crystal; space group; method; result
Zr3GaN; Cmcm; r²SCAN; volume of the unit cell (Z = 4) 343.2 Å³
Ga4AlN2Sb3; R3m; r²SCAN+SOC; volume of the unit cell (hexagonal axes, Z = 3) 642.2 Å³
PtPdSi2; P21/m; GGA-PBE; "volume of the unit cell 121.8 Å³; number of atoms in the cell 8"
Rb3Mg2USe6; C2/m; r²SCAN+rVV10; "volume of the unit cell 676.6 Å³; number of formula units Z 2"
Cs2NaLaBr2Cl4; I4/mmm; GGA-PBEsol; "volume of the unit cell 684.8 Å³; number of formula units Z 2"
CuHg2GaSe4; I-42m; SevenNet-0 (machine-learned potential); "volume of the unit cell 423.2 Å³; number of formula units Z 2"
BaHgSiTe4; I-4; r²SCAN+rVV10; "volume of the unit cell 496.4 Å³; number of atoms in the cell 14"
SnSi2O6; C222; CHGNet 0.3.0 (machine-learned potential); "volume of the unit cell 303.8 Å³; number of atoms in the cell 18"
Tb3Ni3Ga2; Cmcm; GGA-PBE; "volume of the unit cell (Z = 4) 606.1 Å³; volume per atom 18.94 Å³"
CaAl2Si2-type BaCd2As2; P-3m1; r²SCAN; "volume of the unit cell 138.8 Å³; number of atoms in the cell 5; volume per atom 27.75 Å³"
Bi2O2Te (bismuth oxytelluride); Fmmm; r²SCAN; "volume of the unit cell 407.8 Å³; number of atoms in the cell 20"
BaLaSi2; Cmcm; HSE; "volume of the unit cell 463.8 Å³; number of formula units Z 4"
C14 Laves phase NbFe2; -; optB88-vdW; "volume of the unit cell 153.6 Å³; number of atoms in the cell 12"
Cd2VO3(PO4); Cm; r²SCAN+U; volume of the unit cell (22 atoms) 291.7 Å³
SrPt3Cu2; P6/mmm; LDA; "volume of the unit cell 99.82 Å³; number of formula units Z 1"
AlTaO4 (aluminum orthotantalate); C2/m; GGA-PBE; volume of the unit cell (Z = 4) 291.4 Å³
Sb4As3Se; Pm; r²SCAN+rVV10; "volume of the unit cell 205.4 Å³; number of formula units Z 1"
Rb2LiAs7; Cm; HSEsol; "volume of the unit cell (20 atoms) 573.8 Å³; volume per atom 28.69 Å³"
Sn3CGe2; I-4m2; GGA-PBEsol; "volume of the unit cell (Z = 2) 285.3 Å³; volume per atom 23.78 Å³"
rutile germanium(IV) oxide; -; GGA-PBEsol; "volume of the unit cell 56.38 Å³; number of atoms in the cell 6"
LaCoAs2; P4/nmm; GGA-PBEsol; "volume of the unit cell 155.3 Å³; number of atoms in the cell 8"
FeCoPt6Ni6; Cm; MACE-MPA-0 (machine-learned potential); "volume of the unit cell (Z = 2) 375.4 Å³; volume per atom 13.41 Å³"
Cu2ZnSnS4 (copper zinc tin sulphide); C2; PET-MAD-S 1.6 (machine-learned potential); "volume of the unit cell 318.0 Å³; number of formula units Z 2"
Hf4MnCuP2; Pm; r²SCAN; "volume of the unit cell (Z = 1) 133.4 Å³; volume per atom 16.68 Å³"